crystal; symmetry; functional; unscreened plasma energy of free electrons [eV]; least unscreened plasma energy over polarisations [eV]; lowest plasmon [eV]; plasmonic quality −ε1/ε2 at 633 nm; sunlight absorbed by an opaque piece [%]; daylight through a 10 nm film [%]
Mg3RuSc4; P4/mmm, tetragonal; r2SCAN; 3.24; 2.43; 12.06; 0.22; 42; 31